Calculated properties

Formula; Symmetry; System; Method; Seebeck coefficient at 600 K and a carrier concentration of 1e+18 cm⁻³ [uV/K]; Seebeck coefficient at 600 K and a carrier concentration of 1e+19 cm⁻³ [uV/K]; Seebeck coefficient at 600 K and a carrier concentration of 1e+20 cm⁻³ [uV/K]; Seebeck coefficient at 600 K and a carrier concentration of 1e+21 cm⁻³ [uV/K]
La2NCl3; Ibam, no. 72; holes; HSE06+SOC; 760; 562; 366; 187
Au2HfTe3; C2/m; holes; HSE06+SOC; 585; 411; 224; 77